* CaHfO$_{3}$ (I4/mcm): r2SCAN shifted to the HSE06 gap direct-transition absorption onset at α = 1 × 10⁴ cm⁻¹ 6.19 eV, theoretical absorption onset relative to the band gap 0.37 eV, direct-transition absorption onset at α = 10 × 10⁴ cm⁻¹ 6.46 eV, α at 589 nm (direct transitions only) 0.00 per μm, η$_{max}$ of an ideal 0.5 μm thick solar cell (direct transitions only) 0.0 %
* BaSrMgP2 (Cmc21): strained cells' stresses (r2SCAN+rVV10) longitudinal modulus C$_{L}$ as entered in AMSET 76 GPa
* MgNiSn (F-43m): r2SCAN real part of the dielectric function at 633 nm -6.8, optical dielectric constant (imaginary part, 633 nm) 8.8
* TmMgGa (P$\bar{6}$2m): HSE06 undoped Seebeck coefficient at 300 K in the density-of-states scattering model -1 μV K⁻¹, undoped Seebeck coefficient at 600 K in the density-of-states scattering model 3 μV K⁻¹, undoped Seebeck coefficient at 900 K in the density-of-states scattering model 3 μV K⁻¹
* TbLu$_{3}$Fe$_{4}$Si$_{8}$ (Pmm2): r2SCAN compression modulus 121 GPa
* CaZrIr$_{2}$ (P4/mmm), biaxially strained by -4.5% in the (001) plane, cell otherwise fixed: HSE06 lowest ω$_{opt}$(Γ) (< 0 if imaginary) 99.25 cm^-1
* Ca2VO4 (I-42d): r2SCAN+U root-mean-square displacement of Ca along one axis at 0 K 0.048 angstrom, root-mean-square displacement of V along one axis at 0 K 0.042 angstrom, root-mean-square displacement of O along one axis at 0 K 0.060 angstrom
* Y$_{6}$GeSi$_{2}$Se$_{3}$ (C2/m): r2SCAN mean Bader atomic volume of yttrium 16.1 Å³, mean Bader atomic volume of germanium 34.4 Å³, mean Bader atomic volume of silicon 34.3 Å³, mean Bader atomic volume of selenium 33.3 Å³
* V$_{2}$MoPb (Ama2): HSE06 electronic density of states near the Fermi level (within about 0.2 eV) 0.236 states/eV per atom
* Ga4Sb3As (I-42m), at 300 K: r2SCAN+rVV10 median MFP of heat-carrying phonons 260 nm, v$_{median}$ of heat-carrying phonons 2.3 km/s, median relaxation time of heat-carrying phonons 100 ps
* (111) BiPdTe surface (P2$_{1}$3), terminated by half a layer of Te over 3 Bi and, on the other side, terminated by half a layer of Te over Bi: r2SCAN+rVV10 averaged surface energy E$_{surf}$ 0.90 J/m2, directionally averaged mean tensile surface stress f 1.2 N/m
* HgGa$_{4}$P$_{4}$Se (R3m): optB88-vdW average electron effective mass 0.08 m_e
* Lu$_{3}$O$_{2}$F$_{5}$ (Pnma): r2SCAN Lu–O nearest-neighbor distance 2.16 angstrom, Lu–F nearest-neighbor distance 2.17 angstrom
* Sr$_{3}$In$_{2}$Sn (Cmmm): r2SCAN compression modulus 32 GPa
* interface between NbIr and BAs(001): r2SCAN with HSE06 band edges (remark: this method failed its lab check) electron barrier height 1.23 eV, hole barrier height 0.53 eV
* (110) Rb$_{2}$PtH$_{6}$ surface (Fm$\bar{3}$m), 11.9 Å thick film: rVV10 (remark: doubtful: it includes the strain energy of another functional's geometry) E$_{surf}$ 0.28 J/m2
* Ca$_{5}$Cd$_{3}$Br$_{16}$ (Cm): r2SCAN+rVV10 mean Bader atomic volume of calcium 13.6 Å³, mean Bader atomic volume of cadmium 17.1 Å³, mean Bader atomic volume of bromine 39.1 Å³
* C20H10N4O2 (P-1), at 2 GPa: rVV10 theoretical lowest direct bandgap 1.081 eV
* K2AcBiS4 (P2/m, monoclinic): r2SCAN+rVV10 atomic volume 28.7 Å^3/atom
* Pm-3m HfRu(110) on P2/c MgWO4(010): r2SCAN+rVV10 with HSE06 band edges (remark: this method failed a lab check: a barrier's change between two metals on one substrate) electron barrier height 0.49 eV, hole barrier height 4.32 eV
* Rh$_{2}$CuZn (P4/mmm): r2SCAN C$_{abs}$/V of a small sphere in water (400–700 nm) 18 μm²/μm³, C$_{abs}$/V of a small sphere in water (700–1350 nm) 4.5 μm²/μm³
* γ-BiB3O6 (P21/c), Pb on Bi's site: r2SCAN with HSE06 band edges unpaired-spin count for q = +1 0.00, unpaired-spin count for q = 0 1, unpaired-spin count for q = -1 0.00
* ScIBr (P21/m), sheet, 2 layers: rVV10 energy of cleavage 0.30 J/m2
* (210) Sr$_{6}$ZrO$_{8}$ surface (Fm$\bar{3}$m): r2SCAN E$_{surf}$ 1.05 J/m2